First-principles data

Compound & Space group & Method & Result \\
\hline
LiNbO3-type PbZnO$_{3}$ & - & r2SCAN meta-GGA & unit cell volume (hexagonal axes) 366.5 Å³; number of formula units Z 6; volume per atom 12.22 Å³ \\
Ti$_{2}$Hf$_{2}$C$_{3}$N & #166 & PET-OMAD-S (machine-learned potential) & unit cell volume (hexagonal axes) 262.2 Å³; number of atoms in the cell 24 \\
Ge$_{2}$SSe & #26 & rev-vdW-DF2 & unit cell volume 178.5 Å³; number of formula units Z 2 \\
FeCo2B & Pnma & PET-OMat-S (machine-learned potential) & unit cell volume 152.5 Å³; number of formula units Z 4 \\
AlIn$_{2}$Se$_{4}$ & #112 & PET-OMat-S (machine-learned potential) & unit cell volume 423.9 Å³; number of atoms in the cell 14 \\
NiPdPtFe & #47 & DFT (PBEsol) & unit cell volume (Z = 1) 52.18 Å³ \\
In$_{4}$SbAs$_{3}$ & #215 & RPBE & unit cell volume 263.5 Å³; number of formula units Z 1 \\
SnGaSiN3 & Cc & DFT (PBEsol) & unit cell volume (24 atoms) 305.0 Å³ \\
AgZn2O(BO3) & P21/c & HSEsol & unit cell volume 433.9 Å³; number of atoms in the cell 32; volume per atom 13.56 Å³ \\
RuHgCu$_{2}$Se$_{4}$ & #4 & r2SCAN+rVV10 & unit cell volume 1538 Å³; number of formula units Z 10 \\
NbCr3C3 & R3m & r2SCAN meta-GGA & unit cell volume (hexagonal axes) 222.2 Å³; number of formula units Z 3 \\
hexagonal MgB$_{2}$ & - & SevenNet-0 (machine-learned potential) & unit cell volume 28.82 Å³; number of atoms in the cell 3 \\
TiAg$_{2}$Cs$_{2}$S$_{4}$ & #21 & HSE06 hybrid DFT & unit cell volume (18 atoms) 520.3 Å³; volume per atom 28.91 Å³ \\
AuPdTi$_{2}$La & #107 & DFT (PBEsol) & unit cell volume (Z = 2) 208.8 Å³; volume per atom 20.88 Å³ \\
C$_{12}$H$_{36}$Cl$_{12}$O$_{6}$S$_{6}$Tc$_{3}$ & #2 & rVV10 & unit cell volume 993.8 Å³; number of formula units Z 1; volume per atom 13.25 Å³ \\
GaCuSrBaO$_{3}$Se & #129 & r2SCAN+rVV10 & unit cell volume 252.8 Å³; number of formula units Z 2 \\
Ta$_{3}$HfSi$_{2}$ & #42 & r2SCAN meta-GGA & unit cell volume 396.7 Å³; number of atoms in the cell 24; volume per atom 16.53 Å³ \\
CeNaCs$_{2}$F$_{6}$ & #225 & HSE06 hybrid DFT & unit cell volume (40 atoms) 806.4 Å³ \\
SrSn2Pb & P4/mmm & WC & unit cell volume (Z = 1) 116.3 Å³ \\
PtNiGe & Amm2 & r2SCAN meta-GGA & unit cell volume 247.8 Å³; number of atoms in the cell 18; volume per atom 13.77 Å³ \\
spinel Cr$_{2}$CdS$_{4}$ & #227 & OFR2 & unit cell volume (Z = 8) 1063 Å³ \\
Ti$_{2}$Pb$_{2}$O$_{5}$ & #47 & DFT (PBEsol) & unit cell volume (Z = 1) 119.8 Å³ \\
Al$_{6}$OsReU$_{4}$ & #164 & SevenNet-l3i5 (machine-learned potential) & unit cell volume 218.5 Å³; number of atoms in the cell 12 \\
Zn$_{5}$PbSTe$_{5}$ & #156 & DFT (PBEsol) & unit cell volume (12 atoms) 343.0 Å³ \\